Calculated properties

1. sudovikovite (platinum(IV) selenide), freestanding sheet, N = 4 layers: LDA cleavage energy 0.43 J/m2